{"compound": "zinc-blende BeSe", "space_group": "F-43m", "method": "PBEsol", "unit cell volume (8 atoms) [Å³]": 136.0}